Within r²SCAN, U2PdGa3 [Cm] (along: 0 0 1) is found to have an ideal tensile strength in the [001] direction of 4.60 GPa and a strain at ultimate tensile strength (UTS) of 8 %.

Within r²SCAN, WVB2 [I4_1md, No. 109] (along: 0 0 1) is found to have an ideal tensile strength in the [001] direction of 37.6 GPa.